DFT (PBEsol) predicts that trigonal Cd₄SnSiO₈ [P3m1] has a conventional cell volume of 195.5 Å³, a number of formula units Z of 1 and a volume per atom of 13.96 Å³.
PET-OMat-S (machine-learned potential) gives orthorhombic Ba₄HfZrTi₂O₁₂ [Amm2] a volume of the unit cell of 570.8 Å³ and a number of formula units Z of 2.
DFT (r2SCAN) gives V4GaSi [P4/mmm] a unit-cell volume (6 atoms) of 79.55 Å³.
BEEF-vdW predicts that pyrite iron disulfide has a conventional cell volume of 160.9 Å³ and a number of atoms in the cell of 12.